DFT results

SevenNet-0 (machine-learned potential) run on TaZrO₄ (I4₁md) finished: unit cell volume = 305.0 Å³, number of formula units Z = 4
r2SCAN+rVV10 run on V3MnCo4 (Im-3m) finished: unit cell volume (Z = 2) = 188.8 Å³
DFT-r2SCAN run on InZnRh₂Sr₂ (Ibam) finished: unit cell volume = 571.0 Å³, number of atoms in the cell = 24
DFT-PBEsol run on Cu₂Cd₃Zr₃ (P-62m) finished: unit cell volume (Z = 1) = 148.4 Å³